## monoclinic Pt3TeS5 (space group Cm)
BEEF-vdW results
remark: doubtful: it relaxed to a cell whose proportions differ from the given one's by over 8%
computed band gap: 0.4 eV

## monoclinic C8H4FNO2 (space group P21/c)
HSE06 results
computed band gap: 2.8 eV

## triclinic Pb4Cu4TeSSe4 (space group P-1), with the lattice vectors of Ba4Cu4TeSSe4
HSE06 results
computed band gap: 0.6 eV

## orthorhombic KAgPaSe3 (space group Cmcm)
HSE06 results
computed band gap: 2.4 eV

## rock-salt MgS (space group Fm-3m)
HSE06 results
computed band gap: 3.8 eV

## orthorhombic Cr2MoO8 (space group Cmm2)
HSE06 results
computed band gap: 2.6 eV

## Sr2Ag15Zn2 (space group R-3m)
r2SCAN results
computed band gap: 0.0 eV

## orthorhombic CaHF (space group Pmc21)
DD-RSH-CAM results
computed band gap: 7.3 eV

## monoclinic K2NaCu2Br6 (space group C2/m)
HSE06 results
computed band gap: 0.0 eV

## triclinic VBO4 (space group P-1)
HSE06 results
computed band gap: 4.2 eV

## orthorhombic Ba3Sb2O (space group Pbam)
HSE06 results
computed band gap: 0.9 eV

## triclinic Li2Be2SiS5 (space group P1)
HSE06 results
computed band gap: 4.0 eV

## hexagonal Ba3WN3 (space group P63/m), treated as non-magnetic
r2SCAN results
computed band gap: 0.0 eV

## orthorhombic LiSrGdTe3 (space group Cmcm)
HSE06 results
computed band gap: 1.6 eV

## monoclinic GeF2 (space group C2/c)
r²SCAN+rVV10 results
computed band gap: 4.2 eV

## tetragonal Cd2GeSiAs4 (space group I-4)
GW (G0W0@r²SCAN) results
computed band gap: 1.0 eV